Simulation summary

| Crystal | Theory | Remark | Result |
|---|---|---|---|
| Zr (10-11) deposited on MgO (100) | r²SCAN+rVV10 | this method failed a lab check: work of separation | work of separation 1.13 J/m^2 |
| SrMg2Sb2 (0001) deposited on Ge (111) | r²SCAN+rVV10 | - | work of separation 1.11 J/m^2; shortest interatomic distance across the interface 2.68 Å; interface dipole potential -1.23 eV |
| BiOF (001) deposited on TiNiSn (100) | r²SCAN+rVV10 | - | work of separation 1.12 J/m^2; shortest interatomic distance across the interface 1.96 Å; interface dipole potential -0.01 eV |
| Cu (110) deposited on cubic BN (110) | r²SCAN+rVV10 | this method failed a lab check: work of separation | work of separation 1.70 J/m^2 |
| SnO2 (100) deposited on orthorhombic SrZrO3 (001) | r²SCAN+rVV10 | - | work of separation 2.71 J/m^2; shortest interatomic distance across the interface 1.99 Å; interface dipole potential 2.11 eV |
| Re(0001) on Al2O3(100) (β-gallia structure) | r²SCAN+rVV10 | this method failed a lab check: a work of adhesion's change between two substrates | work of separation 0.74 J/m^2; work of adhesion (lesser of the work of separation and twice the metal surface energy) 0.74 J/m^2; equilibrium contact angle 140 deg |
| RbI (110) deposited on TiO2 (101) (I41/amd) | r²SCAN+rVV10 | - | work of separation 0.405 J/m^2; shortest interatomic distance across the interface 2.85 Å; interface dipole potential -0.521 eV |
| PrHg (100) deposited on GeS (001) | r²SCAN+rVV10 | this method failed a lab check: work of separation | work of separation 2.01 J/m^2 |